Computed values

When a (001) slab of ScRu2Al (P4/mmm, tetragonal) (outermost layer a half layer of Ru, subsurface ScAl) is calculated with r²SCAN, the surface formation energy is 2.3 J m-2.
When Hg3TiO2F6 (R-3m) is calculated with r2SCAN+rVV10, the magnitude of e²qQ/h at the O site is 10.7 MHz, the highest O NQR frequency is 3.22 MHz, the electric field gradient (EFG) V_zz at fluorine nuclei is 3.68 ×10²¹ V/m² and the η_Q(F) is 0.02.
When Zr3Rh2Pt (P4/mmm, tetragonal) is calculated with r2SCAN+SOC, the atomic volume is 18 Å3/atom.
We ran r²SCAN on Sr2Pt4Sn3Sb (P-4m2, tetragonal) and found that its Sb 5s orbital occupancy per atom is 1.7, its centre of gravity of the occupied Sb 5s states with respect to the Fermi energy is -10.02 eV, its Sb 5p orbital occupancy per atom is 3.5 and its centre of gravity of the occupied Sb 5p states with respect to the Fermi energy is -3.90 eV.
We ran r2SCAN+rVV10 on R-3m SnSb2Te4(0001) on P63mc CdS(11-20) and found that its W_sep is 0.232 J m-2, its shortest interatomic distance across the interface is 3.48 angstrom and its interface dipole (ID) is -0.246 eV.
We ran r²SCAN on dilute O at the B position in WFeB (Pnma, orthorhombic) (remark: with a chemical potential of -0.95 eV for the replaced atom) and found that its enthalpy of dissolution of the solute from its elemental form is 0.60 eV.
When HfNiPtIn (F-43m, cubic) is calculated with r²SCAN, the D(E_F) is 0.58 per eV per atom.
When K2LaBiO4 (P2/m, monoclinic) is calculated with HSE06, the calculated band gap is 2.9 eV.
When Ag3SbS4 (I-42m, tetragonal) is calculated with r²SCAN, the m_e* (∥ ab) is 0.14 m_e and the electron effective mass along the c axis is 0.14 m_e.
When MnN2Se2 (C2/m) (spins up-up-down) is calculated with HSE06, the calculated band gap is 0.0 eV.
We ran r2SCAN+rVV10 shifted to the HSE06 gap on CeSI (Pbca, orthorhombic) and found that its zero-frequency electronic refractive index is 2.25, its ion-clamped dielectric constant is 5.05, its optical constant n at 589 nm is 2.34, its long-wavelength birefringence is 0.066, its Δn(589 nm) is 0.079 and its constringence is 16.
When CsNpTaO6 (Imma, orthorhombic) is calculated with r2SCAN+U, the Cs 5p orbital occupancy per atom is 6.0, the barycentre of the filled part of the Cs 5p band referenced to the valence band edge E_v is -6.47 eV, the Np 6d orbital occupancy per atom is 1.6, the barycentre of the filled part of the Np 6d band referenced to the valence band edge E_v is -3.29 eV, the Np 5f orbital occupancy per atom is 3.5 and the barycentre of the filled part of the Np 5f band referenced to the valence band edge E_v is -1.48 eV.
We ran HSE06 on Ti3In2Al (P4/mmm, tetragonal) (remark: without LO-TO splitting) and found that its highest optical phonon frequency at Γ is 317 cm^-1.
We ran r²SCAN on C14 Laves phase ThTc2 and found that its vibrational Helmholtz free energy at 50 K is 23 meV/atom, its vibrational Helmholtz free energy at 100 K is 17 meV/atom, its vibrational Helmholtz free energy at 200 K is -8 meV/atom, its vibrational Helmholtz free energy at 298 K is -44 meV/atom, its vibrational Helmholtz free energy at 600 K is -199 meV/atom and its vibrational Helmholtz free energy at 1000 K is -465 meV/atom.
When ordered Sn0.5Ge0.5O2 (I4_1md, tetragonal) is calculated with HSE06, the calculated smallest valence-to-conduction band separation at the same k-point is 3.06 eV, the calculated energy gap including spin-orbit interaction is 3.06 eV and the calculated lowest direct energy gap with spin–orbit effects is 3.06 eV.
When ordered LaHf0.5Zr0.5NO2 (C2, monoclinic) is calculated with MS1, the calculated band gap is 2.7 eV.
When BiCuSe3 (C2/m, monoclinic) is calculated with HSE06, the calculated energy gap including spin-orbit interaction is 0.00 eV.
We ran r2SCAN+SOC on Ce2S2Te (I4/mmm, tetragonal) and found that its DOS within ~0.2 eV of E_F is 0.938 states/eV per atom, its largest local spin magnetic moment μ_spin is 0.951 Bohr magnetons and its maximum absolute site-resolved orbital moment m_orb is 0.093 Bohr magnetons.
We ran r²SCAN on TiTa (P4/nmm) and found that its partial DOS of Ti 3d states at E_F per eV and Ti atom is 1.16 and its partial DOS of Ta 5d states at E_F per eV and Ta atom is 0.90.
We ran HSE06 on Ca on Y's site in YF3 (P-3c1) (remark: further charges may be stable) and found that its (0/-) level relative to the valence band maximum is 0.95 eV and its (0/-) level's depth below the conduction band minimum is 9.07 eV.
We ran r²SCAN on CsOs(PO4)2 (P-3, trigonal) and found that its electron DOS mass m_de is 7.8 m_e, its effective density of states in the conduction band at 300 K is 5.4e+20 cm^-3, its ΔE to next CB (same spin) is 0.13 eV, its hole effective mass m_h* is 5.1 m_e, its m*_DOS,h is 6.1 m_e and its effective DOS N_v (T = 300 K) is 3.8e+20 cm^-3.
When BaTe3 (P-42_1m, tetragonal) is calculated with PBE0, the calculated smallest valence-to-conduction band separation at the same k-point is 2.24 eV, the theoretical density is 6.04 g/cc and the decomposition energy (negative if stable) is 10 meV/atom.
When RbLiNpCl6 (P-31c) is calculated with r2SCAN+U, the neptunium site moment is 2.88 Bohr magnetons.
We ran r²SCAN on TiNiRhGa (F-43m) and found that its CIE L* is 74, its color coordinate a* is 6, its CIELAB b* is 0.00 and its colour coordinate C* (CIELAB) is 6.